r2SCAN predicts that Ga$_{3}$Ca$_{2}$Ge [Pmm2] has an energy above hull (E$_{hull}$) of 3 meV per atom, a cohesive energy E$_{c}$ of 3.37 eV/atom, a density of states at the Fermi energy of 0.25 per eV per atom, an unenhanced Sommerfeld coefficient γ of 3.54 mJ/(mol K²) and a crystal density of 4.43 g/cm3.